Simulation summary

We ran r2SCAN+rVV10 on Fr₂LiAmCl₆ in Fm3̄m, #225 and found that its E_form is -2.4 eV atom⁻¹.
We ran SOGGA on YPt₂In in P2₁/m, #11 (remark: doubtful: it includes the strain energy of another functional's geometry) and found that its E_form is -0.9 eV atom⁻¹.
We ran DFT (r2SCAN) on SrCu3S3 in P63/m and found that its E_form is -0.8 eV atom⁻¹.
When La₆CuGa in I4/mmm, #139 is calculated with DFT (r2SCAN), the E_form is -0.2 eV atom⁻¹.